Calculated properties

With r2SCAN+rVV10, we obtain for strontium calcium indium nitride (Sr2CaInN) (P4/mmm) a ħω_p (intraband, unscreened) of 1.92 eV, a lowest bare plasma energy over all polarisations of 0.77 eV, a lowest bulk plasmon energy of 6.72 eV, an α_s (opaque sample) of 65 %, a daylight transmittance of a 10 nm film of 55 % and a hyperbolic bandwidth of 0.00 eV. With r²SCAN, we obtain for the V-W-Mo compound VWMo (Cm) a ħω_p (intraband, unscreened) of 6.54 eV, a lowest bare plasma energy over all polarisations of 6.33 eV, a lowest bulk plasmon energy of 11.16 eV, a plasmonic figure of merit −ε′/ε″ at 633 nm of 0.02, an α_s (opaque sample) of 35 % and a daylight transmittance of a 10 nm film of 17 %. Calculations on HfCoB4 (Pbam) with r²SCAN yield a ħω_p (intraband, unscreened) of 2.95 eV, a lowest bare plasma energy over all polarisations of 2.34 eV, a lowest bulk plasmon energy of 23.17 eV, an α_s (opaque sample) of 48 %, a daylight transmittance of a 10 nm film of 32 % and a hyperbolic bandwidth of 0.00 eV. Calculations on the Y-Rh-In-Al compound YRhInAl4 (P4/mmm) with r²SCAN yield a ħω_p (intraband, unscreened) of 4.73 eV, a lowest bare plasma energy over all polarisations of 3.42 eV, a lowest bulk plasmon energy of 14.95 eV, an α_s (opaque sample) of 46 %, a daylight transmittance of a 10 nm film of 23 % and a hyperbolic bandwidth of 0.00 eV. With r²SCAN, we obtain for Y6Rh2Ge (Immm) a ħω_p (intraband, unscreened) of 1.84 eV, a lowest bare plasma energy over all polarisations of 1.57 eV, a lowest bulk plasmon energy of 13.04 eV, an α_s (opaque sample) of 45 %, a daylight transmittance of a 10 nm film of 25 % and a hyperbolic bandwidth of 0.00 eV. Calculations on Rh2SiSb (P21/m) with r²SCAN yield a ħω_p (intraband, unscreened) of 3.78 eV, a lowest bare plasma energy over all polarisations of 2.51 eV, a lowest bulk plasmon energy of 19.51 eV, an α_s (opaque sample) of 49 %, a daylight transmittance of a 10 nm film of 22 % and a hyperbolic bandwidth of 0.00 eV. Calculations on calcium iridium platinum germanide (CaIrPtGe2) (I-4m2) with r²SCAN yield a ħω_p (intraband, unscreened) of 4.05 eV, a lowest bare plasma energy over all polarisations of 3.71 eV, a lowest bulk plasmon energy of 15.04 eV, a plasmonic figure of merit −ε′/ε″ at 633 nm of 0.01, an α_s (opaque sample) of 47 % and a daylight transmittance of a 10 nm film of 31 %. With r²SCAN, we obtain for the Y-Cu-Ag compound Y2Cu3Ag (P4mm) a ħω_p (intraband, unscreened) of 4.34 eV, a lowest bare plasma energy over all polarisations of 3.49 eV, a lowest bulk plasmon energy of 11.02 eV, an α_s (opaque sample) of 48 %, a daylight transmittance of a 10 nm film of 27 % and a hyperbolic bandwidth of 0.00 eV. Calculations on the Ti-V-Mo compound TiV4Mo5 (P4/mmm) with r²SCAN yield a ħω_p (intraband, unscreened) of 6.81 eV, a lowest bare plasma energy over all polarisations of 5.90 eV, a lowest bulk plasmon energy of 11.21 eV, a plasmonic figure of merit −ε′/ε″ at 633 nm of 0.04, an α_s (opaque sample) of 33 % and a daylight transmittance of a 10 nm film of 15 %. Calculations on the Mo-Pd compound MoPd3 (I4/mmm) with r²SCAN yield a ħω_p (intraband, unscreened) of 5.02 eV, a lowest bare plasma energy over all polarisations of 3.09 eV, a lowest bulk plasmon energy of 8.96 eV, an α_s (opaque sample) of 34 %, a daylight transmittance of a 10 nm film of 8 % and a hyperbolic bandwidth of 0.00 eV. Calculations on calcium platinum silicide (Ca2PtSi2) (P4/mbm) with r²SCAN yield a ħω_p (intraband, unscreened) of 2.71 eV, a lowest bare plasma energy over all polarisations of 1.79 eV, a lowest bulk plasmon energy of 14.77 eV, an α_s (opaque sample) of 57 %, a daylight transmittance of a 10 nm film of 34 % and a hyperbolic bandwidth of 0.00 eV. With r²SCAN, we obtain for plutonium platinum hydride (PuPtH6) (R-3m) a ħω_p (intraband, unscreened) of 1.56 eV, a lowest bulk plasmon energy of 14.19 eV, an α_s (opaque sample) of 70 %, a daylight transmittance of a 10 nm film of 78 % and an average imaginary part of the interband relative permittivity (800–2500 nm) of 15. Calculations on the Sc-Au compound ScAu8 (I4/mmm) with r²SCAN yield a ħω_p (intraband, unscreened) of 5.24 eV, a lowest bare plasma energy over all polarisations of 5.03 eV, a plasmonic figure of merit −ε′/ε″ at 633 nm of 0.96, an α_s (opaque sample) of 33 %, a daylight transmittance of a 10 nm film of 44 % and a hyperbolic bandwidth of 0.00 eV. Calculations on the Rh-Ir-Pt compound Rh6IrPt5 (Immm) with r²SCAN yield a ħω_p (intraband, unscreened) of 6.58 eV, a lowest bare plasma energy over all polarisations of 6.44 eV, a plasmonic figure of merit −ε′/ε″ at 633 nm of 1.1, an α_s (opaque sample) of 17 %, a daylight transmittance of a 10 nm film of 12 % and a hyperbolic bandwidth of 0.00 eV. Calculations on the Ti-Pd-Sn compound TiPd4Sn (C2/m) with r²SCAN yield a ħω_p (intraband, unscreened) of 3.52 eV, a lowest bare plasma energy over all polarisations of 2.97 eV, an α_s (opaque sample) of 41 %, a daylight transmittance of a 10 nm film of 17 %, a hyperbolic bandwidth of 0.00 eV and an average imaginary part of the interband relative permittivity (800–2500 nm) of 36. With r²SCAN, we obtain for zirconium nickel germanide (Zr4NiGe) (I422) a ħω_p (intraband, unscreened) of 2.96 eV, a lowest bare plasma energy over all polarisations of 2.74 eV, a lowest bulk plasmon energy of 16.90 eV, a plasmonic figure of merit −ε′/ε″ at 633 nm of 0.38, an α_s (opaque sample) of 38 % and a daylight transmittance of a 10 nm film of 28 %. Calculations on barium calcium germanide (BaCaGe3) (Cmcm) with r²SCAN yield a ħω_p (intraband, unscreened) of 3.17 eV, a lowest bare plasma energy over all polarisations of 1.91 eV, a lowest bulk plasmon energy of 11.98 eV, an α_s (opaque sample) of 56 %, a daylight transmittance of a 10 nm film of 33 % and a hyperbolic bandwidth of 0.04 eV. Calculations on the Ca-In-Ga compound Ca3InGa2 (P4/mmm) with r²SCAN yield a ħω_p (intraband, unscreened) of 6.25 eV, a lowest bulk plasmon energy of 11.28 eV, a plasmonic figure of merit −ε′/ε″ at 633 nm of 0.99, an α_s (opaque sample) of 31 %, a daylight transmittance of a 10 nm film of 41 % and a hyperbolic bandwidth of 0.00 eV. With r²SCAN, we obtain for ytterbium copper silicide (YbCuSi) (P63/mmc) a ħω_p (intraband, unscreened) of 3.42 eV, a lowest bare plasma energy over all polarisations of 1.04 eV, a lowest bulk plasmon energy of 3.14 eV, a width of the transparent region above the plasmon frequency of 0.00 eV, a plasmonic figure of merit −ε′/ε″ at 633 nm of 1.1 and an α_s (opaque sample) of 35 %. Calculations on CaIrGe2 (Immm) with r²SCAN yield a ħω_p (intraband, unscreened) of 3.32 eV, a lowest bare plasma energy over all polarisations of 1.66 eV, a lowest bulk plasmon energy of 16.78 eV, a plasmonic figure of merit −ε′/ε″ at 633 nm of 0.13, an α_s (opaque sample) of 46 % and a daylight transmittance of a 10 nm film of 35 %. With r²SCAN, we obtain for Mg4NiSb (Immm) a ħω_p (intraband, unscreened) of 3.87 eV, a lowest bare plasma energy over all polarisations of 2.95 eV, a lowest bulk plasmon energy of 12.72 eV, a plasmonic figure of merit −ε′/ε″ at 633 nm of 0.11, an α_s (opaque sample) of 40 % and a daylight transmittance of a 10 nm film of 18 %. Calculations on Ti5Si2As (I4/mcm) with r²SCAN yield a ħω_p (intraband, unscreened) of 2.61 eV, a lowest bare plasma energy over all polarisations of 2.55 eV, a lowest bulk plasmon energy of 18.87 eV, an α_s (opaque sample) of 47 %, a daylight transmittance of a 10 nm film of 26 % and a hyperbolic bandwidth of 0.00 eV. Calculations on the Ba-Ag-Ga compound BaAg2Ga2 (P4/nmm) with r²SCAN yield a ħω_p (intraband, unscreened) of 4.33 eV, a lowest bare plasma energy over all polarisations of 3.42 eV, a lowest bulk plasmon energy of 10.50 eV, a plasmonic figure of merit −ε′/ε″ at 633 nm of 0.75, an α_s (opaque sample) of 32 % and a daylight transmittance of a 10 nm film of 30 %. Calculations on the Na-Au-Zn compound Na2AuZn3 (R-3m) with r²SCAN yield a ħω_p (intraband, unscreened) of 6.59 eV, a lowest bulk plasmon energy of 9.45 eV, a plasmonic figure of merit −ε′/ε″ at 633 nm of 1.5, an α_s (opaque sample) of 20 %, a daylight transmittance of a 10 nm film of 28 % and a hyperbolic bandwidth of 0.00 eV.